Calculated properties

Within HSE06, C19H12N2O2S (P-1) is found to have a calculated direct band gap of 2.42 eV and a calculated E_g^SOC of 2.42 eV.
CeYGeCl2 (P3m1) was studied in r²SCAN+rVV10, where its 4s-projected electron count per Ge site in the occupied bands equals 1.3, its band center ε_4s − E_VBM of occupied Ge states equals -7.70 eV, its 4p-projected electron count per Ge site in the occupied bands equals 3.2, its band center ε_4p − E_VBM of occupied Ge states equals -1.32 eV, its 3p-projected electron count per Cl site in the occupied bands equals 5.4 and its band center ε_3p − E_VBM of occupied Cl states equals -5.26 eV.
Ba5BiP2 (I4/mcm) was studied in r²SCAN+rVV10, where its number of electrons outside the atoms per formula unit equals 0.17.
Within r2SCAN, F6GeLi2 (P321) is found to have a highest LO frequency of the IR-active modes of 683 1/cm.
Within r²SCAN+rVV10 shifted to the HSE06 gap, NaSbTeS (R3m) is found to have a static refractive index n(0) of 3.48, a high-frequency dielectric constant ε_∞ of 12.1, a real part of the complex refractive index at 589 nm of 4.85, an optical anisotropy Δn in the long-wavelength limit of 0.462, a birefringence value (Δn) at λ = 589 nm of 1.169 and a threshold energy for direct absorption of 1 per micrometer of 1.96 eV.
Within r2SCAN, Ag3Pt (R-3m) is found to have a G of 44.4 GPa, a modulus of elasticity of 120 GPa, a Poisson ratio of 0.36, a volumetric mass density of 13 g/cm^3, a bulk modulus of elasticity of 139 GPa and a universal anisotropy index A^U of 1.3.
Nb4Ti3V2 (P-1) was studied in r2SCAN, where its magnetic moment per atom equals 0.00 μB/atom.
Within r2SCAN, the (11-20) surface of La3CrWO6S3 (P63/m) (ending in half a plane of La over S) is found to have an average surface stress (f_xx + f_yy)/2 (positive in tension) of 0.6 N/m.
Within r²SCAN with HSE06 band edges, Sr on Ba's site in NiAs-type BaO (P63/mmc) is found to have an unpaired-spin count for q = +2 of 0.00, an unpaired-spin count for q = +1 of 1 and an unpaired-spin count for q = 0 of 0.00.
Ba2InAsS5 (Cmc21) was studied in r²SCAN+SOC, where its undoped Seebeck coefficient at 900 K in the density-of-states scattering model equals -380 μV/K.
Hg3SeTe3Zn (R3m) was studied in PET-OMAD-S (machine-learned potential), where its atomic volume equals 31.5 Å³ per atom.
Within r²SCAN+rVV10, InSnBi (I4mm) is found to have a ΔH_f of 0.13 eV per atom.
Within r2SCAN, the Ba2Pd6Si (11-20) surface (R-3m) is found to have an E_vac − E_F of 3.14 eV.
Hole-type charge carriers in P4Th3 (I-43d) was studied in HSE06+SOC, where its peak τ-scaled power factor σS²/τ at 300 K equals 19 ×10¹⁰ W/(m K² s), its peak τ-scaled power factor σS²/τ at 600 K equals 49 ×10¹⁰ W/(m K² s) and its peak τ-scaled power factor σS²/τ at 900 K equals 77 ×10¹⁰ W/(m K² s).
CTaTi2 (Cmmm) was studied in r2SCAN, where its ΔH_f equals -0.50 eV per atom.
Within r2SCAN, A15 PtTa3 is found to have a PDOS(E_F) of tantalum 5d orbitals per eV per atom of Ta of 1.27 and a PDOS(E_F) of platinum 5d orbitals per eV per atom of Pt of 0.60.
Within r²SCAN+rVV10, silicon boron aluminum oxynitride glass (Si0.48B0.3Al0.22O0.963N0.518) (remark: a learned potential made the glass) is found to have a gravimetric density of 2.566 g/cm^3, a modulus of elasticity of 122.599 GPa, an average cation CN of 3.797, an average bond length d_avg of 1.654 Å and a formation energy of -2.178 eV per atom.
In the lab, CuLa2O4 (Cmce) shows a Néel temperature of 300 K (orthorhombic). CuLa2O4 (Cmce) was studied in r2SCAN, where its Néel temperature equals 248 K, its MFA critical temperature T_c equals 449 K, its magnon energy bandwidth equals 468 meV and its maximum spin wave speed c_max equals 160 km s⁻¹.
BaMg2MnH8 (P-3m1) was studied in r2SCAN, where its atomic volume equals 10.6 Å³ per atom.
Within r²SCAN+U shifted to the HSE06 gap, B2Li3NiO6 (P-1) is found to have a static refractive index n(0) of 1.83, a high-frequency dielectric constant ε_∞ of 3.34, a real part of the complex refractive index at 589 nm of 1.94, an optical anisotropy Δn in the long-wavelength limit of 0.290, a birefringence value (Δn) at λ = 589 nm of 0.416 and a constringence of 7.0.
AuLi2NaO2 (Pnnm) was studied in r2SCAN, where its effective mass of electrons along the crystallographic b axis equals 0.41 m_0, its electron effective mass along [001] equals 0.90 m_0 and its m_e*[100] equals 0.98 m_0.
ZrPdGa (P63/mmc) was studied in PBEsol+DMFT, where its largest long-lived d-shell local moment in the paramagnetic state equals 0.011 μ_B, its instantaneous d-shell moment (maximum over sites) equals 0.796 μ_B and its ratio of the quasiparticle effective mass to the band mass equals 1.008.
La5Ge2Bi2 (Cmce) was studied in r²SCAN+rVV10, where its average energy of a set of vacancies equals 1.37 eV.
Ba3CaS4 (Cmmm) was studied in r²SCAN+rVV10, where its atomic volume equals 30.2 Å³ per atom.